Compound	Symmetry	Functional	Shortest interatomic contact [angstrom]
Ga6P5Sb	Cm	hybrid DFT (HSE06)	2.216